Computed values

Li2MnTeO6 (space group C2), neutral Li interstitial, 30-atom cell by HSE06 -> theoretical largest eigenvalue gap in the neighborhood of the Fermi level 1.419 eV, theoretical energy of the lowest unoccupied state relative to the highest occupied state 1.252 eV, total spin magnetic moment of the cell 8 Bohr magnetons, largest single-site spin moment (m_max) 2.727 Bohr magnetons
K2AgSb3O9 (space group Pn-3), Sr on Ag's site by HSE06 -> (0/+1) thermodynamic transition level above the valence band edge 2.86 eV, (0/+1) thermodynamic transition level below the conduction band edge 0.05 eV